Computed values

HgCrF$_5$ (C2/c) | HSE06 | magnitude of the largest Cr magnetic moment within atomic spheres: 2.41 μB
KTlOs2O8 (C2/m) | HSE06 | magnitude of the largest Os magnetic moment within atomic spheres: 0.31 μB | magnitude of the largest O magnetic moment within atomic spheres: 0.11 μB
FeP$_3$O$_{11}$ (C2/c) | HSE06 | magnitude of the largest Fe magnetic moment within atomic spheres: 4.14 μB
chromium titanium fluoride (CrTiF6) (C2/m, no. 12) | HSE06 | magnitude of the largest Cr magnetic moment within atomic spheres: 2.45 μB | magnitude of the largest Ti magnetic moment within atomic spheres: 0.72 μB
4Hc-TaSe$_2$ | HSE06 | magnitude of the largest Ta magnetic moment within atomic spheres: 0.45 μB
MgFe$_3$(P$_2$O$_7$)$_2$ (P2$_1$/c) | HSE06 | magnitude of the largest Fe magnetic moment within atomic spheres: 3.44 μB
Ba5Pt2AlO11 (Pnma) | HSE06 | magnitude of the largest Pt magnetic moment within atomic spheres: 0.32 μB | magnitude of the largest O magnetic moment within atomic spheres: 0.20 μB
V$_6$O$_7$F$_5$ (P1) | HSE06 | magnitude of the largest V magnetic moment within atomic spheres: 1.58 μB
NiSc$_7$I$_{12}$ (R$\bar{3}$) | HSE06 | magnitude of the largest Sc magnetic moment within atomic spheres: 0.61 μB
CuMgFeF6 (P42nm) | HSE06 | magnitude of the largest Fe magnetic moment within atomic spheres: 3.47 μB | magnitude of the largest Cu magnetic moment within atomic spheres: 0.82 μB
MnInF5 (Immm) | HSE06 | magnitude of the largest Mn magnetic moment within atomic spheres: 4.12 μB
Li5Ni4MnO10 (P-1) | HSE06 | magnitude of the largest Mn magnetic moment within atomic spheres: 2.66 μB | magnitude of the largest Ni magnetic moment within atomic spheres: 1.69 μB | magnitude of the largest O magnetic moment within atomic spheres: 0.15 μB
TlSn$_2$VCl$_8$ (P$\bar{1}$) | HSE06 | magnitude of the largest V magnetic moment within atomic spheres: 1.73 μB
C$_{20}$H$_{24}$CuN$_2$O$_4$ (P$\bar{1}$) | HSE06 | magnitude of the largest Cu magnetic moment within atomic spheres: 0.72 μB
SrMoAsO$_6$ (P312) | HSE06 | magnitude of the largest Mo magnetic moment within atomic spheres: 0.52 μB
Li$_3$Ni$_3$O$_3$F$_5$ (Cm) | HSE06 | magnitude of the largest Ni magnetic moment within atomic spheres: 1.74 μB | magnitude of the largest O magnetic moment within atomic spheres: 0.16 μB